Simulation summary

| Formula | Space group | Case | Functional | Remark | Result |
|---|---|---|---|---|---|
| (201̄)-oriented Ca₂O₂S₂Sn surface | C2/m | Ca termination above O | r²SCAN | - | surface energy σ 0.63 J/m² |
| Sr₂Ge(100) (Pnma) grown on CuGaS₂(103) (I4̄2d) | - | - | r2SCAN+rVV10 with HSE06 band edges | - | ΔE_v (Sr₂Ge relative to CuGaS₂) 0.534 eV; ΔE_c (Sr₂Ge relative to CuGaS₂) -0.866 eV |
| IrO₂(100) (P4₂/mnm) deposited on WTe₂(001) (Pmn2₁) | - | - | r2SCAN+rVV10 | - | work of separation W_sep 0.60 J/m²; shortest interatomic distance across the interface 2.51 Å; V_CPD 1.60 eV |
| Co₂Mg₆Ni₃Rh | Immm | under biaxial strain of +2% in the (001) plane | PET-MAD-S 1.6 (machine-learned potential) | - | cell volume per atom 14.0 Å^3/atom |
| CoSi on AlP(110) | - | - | r²SCAN | - | specific interfacial energy 1.92 J/m² |
| Br₈CaSn₃ | R3̄m | - | r2SCAN+rVV10 | - | calculated smallest direct gap 2.66 eV; bandgap calculated with spin–orbit coupling (SOC) 2.46 eV |
| Ga₅HfNi₂ | I4/mmm | - | r²SCAN | - | unscreened plasma energy of the conduction electrons 4.50 eV; minimum unscreened ħω_p over polarizations 3.49 eV; lowest plasmon energy ħω_pl 15.34 eV; solar absorptance of an opaque sample 42 %; visible light transmittance of a 10 nm film 19 %; width of the energy range where the principal components of Re ε differ in sign 0.00 eV |
| O₆Pt₂Rh | C2/m | - | r2SCAN+rVV10 | - | formation energy relative to the convex hull 129 meV/atom; cohesive energy (E_coh) 4.56 eV atom⁻¹; ρ_calc 9.34 g/cc; ΔH_f (incl. SOC) -0.673 eV atom⁻¹ |
| (101)-oriented Br₂Cl₄K₂Mn surface | I4/mmm | thickness t = 17.0 Å | HSE06 | - | surface electron affinity χ 5.73 eV |
| Al₃Cs₃F₁₈LiNaTi | Cm | - | r²SCAN | - | ρ_calc 3.19 g/cc; cohesive energy (E_coh) 4.91 eV atom⁻¹ |
| BaY2O4 | Fd-3m | - | r²SCAN | - | E_g (r2SCAN, no SOC) 3.89 eV |
| AsGaNi | F4̄3m | - | r²SCAN | - | ΔE_f -0.27 eV atom⁻¹ |
| Pt₆SnTa | P4/mmm | lattice parameters set to TaPt₆Ga values | HSE06 | - | N(E) within ~0.2 eV of E_F 0.364 states/eV per atom; isotropic shear modulus μ (Hill approximation) 107.3 GPa; aggregate Young's modulus Y (VRH) 288.4 GPa; elastic stiffness coefficient c11 432.4 GPa; elastic stiffness coefficient c12 240.0 GPa; elastic stiffness coefficient c13 249.4 GPa |
| O₈TiZr₃ | I4̄2m | Ti_Zr defect, Wyckoff 4d, x = 0, y = 0.5, z = 0.25, most favourable chemical potentials for this defect | r2SCAN with HSE06 band edges | further charges may be stable | formation energy at the VBM for charge state +3 -2.30 eV; formation energy at the VBM for charge state +2 -1.48 eV; formation energy at the VBM for charge state 0 0.32 eV; formation energy at the VBM for charge state -1 4.57 eV |
| Pd₅TcTi₂ | Pmmm | - | r²SCAN | the magnetic order is undecided | magnetization M 0.00 μ_B/atom |
| AlHf₂V | P4/mmm | lattice parameters set to Hf₂VIn values | r²SCAN | - | magnetization M 0.46 μ_B/atom |